DFT results

tetragonal Zn4Au3La2Ge (space group P-4m2) was studied in r2SCAN, where its optical absorption per unit volume of a small spherical particle in water between 400 and 700 nm equals 21 μm²/μm³ and its optical absorption per unit volume of a small spherical particle in water between 700 and 1350 nm equals 4.7 μm²/μm³. Within r2SCAN, Y3Au2Ga7 (space group Cmmm) is found to have an Im ε_inter at ħω = 0.5 eV of 47, an Im ε_inter at ħω = 0.75 eV of 46, an Im ε_inter at ħω = 1 eV of 39, an Im ε_inter at ħω = 1.25 eV of 32, an Im ε_inter at ħω = 1.5 eV of 29 and an Im ε_inter at ħω = 2 eV of 22. Within r2SCAN, orthorhombic Pd2Sc7Se2 (space group Imm2) is found to have an intraband plasma frequency of 2.05 eV, an rms Fermi velocity ⟨v_F²⟩^(1/2) of 1.97 ×10⁵ m/s, an interconnect figure of merit ρλ of 24.8 ×10⁻¹⁶ Ω m², a lowest plasma frequency ωp of 0.89 eV, a ħω_p (max) of 3.22 eV and an electrical resistivity times electron mean free path (ρ·λ) for transport along the best axis of 10.5 ×10⁻¹⁶ Ω m². orthorhombic Sn5In3 (space group Pmmm) was studied in PBEsol, where its mean density of states in a window of roughly ±0.2 eV centred on EF equals 0.475 states/eV per atom.